crystal  symmetry  system  method  result  experiment
Cs2PbClF3  I4mm  -  r²SCAN+rVV10  magnetic moment per atom 0.00 Bohr magnetons per atom  -
Mn3W2Cl12  C2/m  -  r²SCAN+U+rVV10  theoretical density 3.75 g/cm^3  -
(112̄0)-oriented ordered Cd₀.₅Zn₀.₅Se surface  R3m  thickness t = 8.3 Å  PBEsol  E_vac − E_CBM 4.14 eV  -
Cs₃KCdSe₃  P31c  -  HSE06  calculated min. direct gap 2.77 eV  -
TaS₂  R3̄m  nanosheet, 3L  vdW-DF2  cleavage energy E_cl 0.32 J/m^2  -
CsBrClF  Cm  -  r²SCAN+rVV10  formation energy from the elements -1.61 eV per atom  -
CsTlF₃  Fm3̄m  -  r²SCAN+rVV10  volume 21.4 Å^3/atom  -
Ba₂Cu₆S₅  P4̄m2  -  r2SCAN  volume 20.9 Å^3/atom  -
rutile SnO₂  -  -  optB86b-vdW  directional harmonic mean hole mass ⟨1/m_h*⟩⁻¹ 1.432 m0  -
zinc-blende BeSe  F-43m  -2.4% uniaxial strain along [110]  B3LYP  calculated smallest valence-to-conduction band gap at the same k-point 5.938 eV  unstrained BeSe (zincblende, F-43m): smallest direct gap 5.5 eV (direct gap at zone centre)
K₂Mo₄O₁₃  P6  -  HSE06  calculated min. direct gap 3.67 eV  -
OsAsTe  P21/c  -  HSE06  calculated min. direct gap 2.20 eV  -